We ran r²SCAN+D3(BJ) on VZrS₃Se (Cm, #8) (remark: another spin order may be lower) and found that its net moment is 1.01 μB per formula unit.
We ran DFT (PBEsol) on FeCuAl (P4/nmm, #129) and found that its total spin moment is 1.84 μB/formula unit.